Calculated properties

compound & space group & functional & result \\
\hline
Sc3AlO6 & Cm & DFT (PBE) & cell volume (20 atoms) 249.0 Å³ \\
Zr2TiN3 & C2/m & DFT (PBE) & cell volume (12 atoms) 135.9 Å³ \\